DFT-r2SCAN gives Rh2AsO6 in P42/mnm a volume of the unit cell (18 atoms) of 180.2 Å³. DFT-PBEsol predicts that GeO2 in P6422 has a cell volume V (Z = 3) of 148.1 Å³. vdW-DF3-opt1 predicts that Ag2CdSnBr6 in R3 has a unit-cell volume (hexagonal axes, 30 atoms) of 850.7 Å³ and a volume per atom of 28.36 Å³. r²SCAN+rVV10 predicts that CoIr2S5 in C2/c has a unit cell volume of 512.3 Å³ and a number of formula units Z of 4. DFT-PBEsol gives C15 MgZn2 in Fd-3m a unit-cell volume (Z = 8) of 381.0 Å³. MACE-MPA-0 (machine-learned potential) predicts that half-Heusler HfNiSi has a unit cell volume of 191.7 Å³ and a number of formula units Z of 4. DFT-HSE06 gives AuSe2 in P21/c a cell volume V (Z = 4) of 352.4 Å³. DFT-r2SCAN predicts that Cu2AgNi3O6 in C2/m has a unit cell volume (Z = 2) of 255.2 Å³. DFT-r2SCAN predicts that LaSrPdAg in Amm2 has a cell volume V of 226.1 Å³ and a number of formula units Z of 2. r²SCAN+D3(BJ) gives MgHgSiGeAs4 in I-4 a cell volume V (16 atoms) of 382.9 Å³. DFT-r2SCAN gives MnP-type RhSb a unit cell volume of 149.3 Å³ and a number of atoms in the cell of 8. r²SCAN+rVV10 gives Zn5In2Te8 in I-4m2 a conventional cell volume (30 atoms) of 918.3 Å³.